Calculated properties

SevenNet-l3i5+D3(BJ) (machine-learned potential) predicts that Hg3K3Rb3Te2Se (Imm2, orthorhombic) (remark: doubtful: it relaxed to a cell whose proportions differ from the given one's by over 8%) has a cell volume (Z = 2) of 856.7 Å³.